First-principles data

La$_2$Cu$_2$Al$_5$Ga (Amm2, #38) / MACE-MPA-0 (machine-learned potential) / volume of the unit cell: 393.7 Å³ / number of atoms in the cell: 20
cubic CaTiO3 (Pm-3m) / DFT (PBEsol) / cell volume V: 56.81 Å³ / number of formula units Z: 1 / volume per atom: 11.36 Å³
NaCa$_3$AlAs$_2$Se$_2$ (C2/c, #15) / r²SCAN+rVV10 / volume of the conventional unit cell: 1750 Å³ / number of atoms in the cell: 72
BaTiSiO$_5$ (P2$_1$/c, #14) / HSE06 hybrid DFT / unit cell volume (32 atoms): 469.8 Å³ / volume per atom: 14.68 Å³
MgYPd$_4$Sn$_2$ (C2/m, #12) / SevenNet-0 (machine-learned potential) / volume of the unit cell: 296.8 Å³ / number of atoms in the cell: 16
TmZn (Pm$\bar{3}$m, #221) / optB88-vdW / unit cell volume: 42.86 Å³ / number of atoms in the cell: 2
Ag2HgSnTe4 (Pmm2) / r2SCAN meta-GGA / unit cell volume (8 atoms): 273.0 Å³
GeO2 (I4/m) / DFT (PBEsol) / unit cell volume (Z = 8): 275.9 Å³